Calculated properties

- CdZn4Te5 in I-4: r2SCAN ρ_calc 5.64 g/cm³, decomposition energy (negative if stable) 4 meV atom⁻¹, atomization energy per atom 2.39 eV atom⁻¹
- ScPd6In8 in R-3: r2SCAN ρ_calc 8.87 g/cm³, decomposition energy (negative if stable) 5 meV atom⁻¹, atomization energy per atom 3.80 eV atom⁻¹, density of states at the Fermi energy 0.27 per eV per atom
- Hf3PtC2 in P63/mmc: r2SCAN ρ_calc 14.26 g/cm³, decomposition energy (negative if stable) 114 meV atom⁻¹, atomization energy per atom 7.68 eV atom⁻¹, density of states at the Fermi energy 0.31 per eV per atom
- SrCoPd in P4mm: r2SCAN ρ_calc 6.86 g/cm³, decomposition energy (negative if stable) 88 meV atom⁻¹, atomization energy per atom 3.86 eV atom⁻¹, density of states at the Fermi energy 0.44 per eV per atom